Computed values

* β-SbBr3: r2SCAN+rVV10 formation energy per atom -0.66 eV per atom [experiment: SbBr3 (phase not stated): formation enthalpy = -0.672 eV/atom (298 K)]
* Al2Fe3Nb (space group C2/m): DFT-r2SCAN formation energy per atom -0.19 eV per atom
* Hg2H2F7 (space group P-1): r2SCAN+rVV10 formation energy per atom -1.51 eV per atom
* Ta7Ge (space group Pm-3): r2SCAN+rVV10 formation energy per atom -0.13 eV per atom